According to r²SCAN, TmZnAsO (space group P4/nmm) has a cell volume V of 132.8 Å³ and a number of atoms in the cell of 8.
According to MACE-MPA-0 (machine-learned potential), anti-Ruddlesden–Popper Ca4As2O (space group No. 139) has a cell volume V of 325.8 Å³, a number of atoms in the cell of 14 and a volume per atom of 23.27 Å³.
At the r²SCAN level, cubic CaPt3 (space group No. 221) shows a cell volume V (Z = 1) of 67.32 Å³ and a volume per atom of 16.83 Å³.
According to PBEsol, hexagonal BiAs (bismuth arsenide) (space group No. 194) has a cell volume V (4 atoms) of 106.7 Å³.
At the PBEsol level, cubic Pd7Si (space group No. 225) shows a cell volume V (32 atoms) of 457.4 Å³.
At the PBE level, triclinic CsRbSn4Cl5Br5 (space group No. 1) shows a cell volume V of 556.5 Å³ and a number of formula units Z of 1.
At the PBEsol level, AlCoRuNi (space group Pmmm) shows a cell volume V of 47.87 Å³ and a number of formula units Z of 1.
According to rev-vdW-DF2, MnHfO2Br2 (space group Cmm2) has a cell volume V of 243.4 Å³ and a number of atoms in the cell of 12.